Simulation summary

DFT (r2SCAN) gives Y4In5Ga2 (space group P2/m) an elastic tensor component C44 of 64.9 GPa, an elastic tensor component C55 of 19.0 GPa, an elastic tensor component C66 of 64.5 GPa, an elastic tensor component C15 of -14.5 GPa, an elastic tensor component C25 of -2.8 GPa and an elastic tensor component C35 of 7.5 GPa. r2SCAN+U gives Cu3Cr4(PO4)6 (space group P-1) an elastic tensor component C11 of 362 GPa, an elastic tensor component C12 of 80.7 GPa, an elastic tensor component C13 of 73.5 GPa, an elastic tensor component C22 of 230 GPa, an elastic tensor component C23 of 115 GPa and an elastic tensor component C33 of 208 GPa.